Simulation summary

DFT-HSE06 run on KNa2VO4 (I-42m) finished: calculated smallest valence-to-conduction band separation at the same k-point = 5.55 eV
DFT-HSE06 run on Cs2US4 (I4/mmm) finished: calculated smallest valence-to-conduction band separation at the same k-point = 1.40 eV, calculated band-gap energy (incl. SOC) = 1.01 eV, calculated spin-orbit-corrected direct band-gap energy = 1.01 eV
DFT-r2SCAN run on GdPaO4 (R-3m) finished: calculated smallest valence-to-conduction band separation at the same k-point = 3.64 eV, calculated band-gap energy (incl. SOC) = 3.34 eV
DFT-HSE06 run on C12H14O4Zn (Cc) finished: calculated smallest valence-to-conduction band separation at the same k-point = 6.37 eV, calculated band-gap energy (incl. SOC) = 6.37 eV
DFT-HSE06 run on BaCu(SeO3)2 (Pmn2_1) finished: calculated smallest valence-to-conduction band separation at the same k-point = 3.80 eV
PBE0 run on cubic scandium oxide, structure from r2SCAN relaxation finished: calculated smallest valence-to-conduction band separation at the same k-point = 6.45 eV; vs measured: band gap 5.7 eV
DFT-HSE06 run on BaAgScS3 (Pnma) finished: calculated smallest valence-to-conduction band separation at the same k-point = 1.88 eV, calculated band-gap energy (incl. SOC) = 1.88 eV
DFT-HSE06 run on Na2CuVF7 (Pnma) finished: calculated smallest valence-to-conduction band separation at the same k-point = 2.99 eV
DFT-HSE06 run on Tl6SCl4 (P4/mnc) finished: calculated smallest valence-to-conduction band separation at the same k-point = 2.09 eV, calculated band-gap energy (incl. SOC) = 1.89 eV, calculated spin-orbit-corrected direct band-gap energy = 1.89 eV
DFT-HSE06 run on TlV2S4 (Imm2) finished: calculated smallest valence-to-conduction band separation at the same k-point = 1.13 eV
DFT-HSE06 run on Bi14O20(SeO4) (P1) finished: calculated smallest valence-to-conduction band separation at the same k-point = 3.84 eV, calculated band-gap energy (incl. SOC) = 3.46 eV, calculated spin-orbit-corrected direct band-gap energy = 3.49 eV
r2SCAN+rVV10 run on SrEuBr4 (P2/m) finished: calculated smallest valence-to-conduction band separation at the same k-point = 1.36 eV
DFT-HSE06 run on NaLi2BO3 (P2_1/c) finished: calculated smallest valence-to-conduction band separation at the same k-point = 5.93 eV, calculated band-gap energy (incl. SOC) = 5.90 eV
DFT-HSE06 run on Rb3PO3S (R3c) finished: calculated smallest valence-to-conduction band separation at the same k-point = 4.67 eV, calculated band-gap energy (incl. SOC) = 4.66 eV
HSE06+D3 run on nichromite (nickel chromite) (remark: D3 may have made this false) finished: calculated smallest valence-to-conduction band separation at the same k-point = 3.55 eV; vs measured: optical gap 1.8 eV (spinel, ceramic, 298 K, UV-Vis absorption)
r2SCAN+rVV10 run on C21H15BrOS (P-1) finished: calculated smallest valence-to-conduction band separation at the same k-point = 2.81 eV
DFT-HSE06 run on Ca2ICl3 (C2/m) finished: calculated smallest valence-to-conduction band separation at the same k-point = 5.31 eV, calculated band-gap energy (incl. SOC) = 5.13 eV, calculated spin-orbit-corrected direct band-gap energy = 5.16 eV
DFT-HSE06 run on 3C-silicon carbide (F-43m) finished: calculated smallest valence-to-conduction band separation at the same k-point = 5.72 eV, ρ_calc = 3.24 g/cm^3, decomposition energy ΔEd (compound minus competing phases) = -275 meV per atom; vs measured: smallest direct gap 6.0 eV (3C, 298 K), density 3.21 g/cm³ (3C)
DFT-HSE06 run on gadolinium disulfide (P2_1/c) finished: calculated smallest valence-to-conduction band separation at the same k-point = 1.89 eV
DFT-HSE06 run on Mn3WO6 (R-3) finished: calculated smallest valence-to-conduction band separation at the same k-point = 2.75 eV
DFT-HSE06 run on Sr3SnSe4 (Pm-3m) finished: calculated smallest valence-to-conduction band separation at the same k-point = 0.83 eV, calculated band-gap energy (incl. SOC) = 0.51 eV
DFT-HSE06 run on Pu2NI3 (C2/m) finished: calculated smallest valence-to-conduction band separation at the same k-point = 1.40 eV
DFT-r2SCAN run on HgTa2O6 (Pnma) finished: calculated smallest valence-to-conduction band separation at the same k-point = 2.95 eV
r2SCAN+U run on BaMnRuO6 (P312) finished: calculated smallest valence-to-conduction band separation at the same k-point = 0.17 eV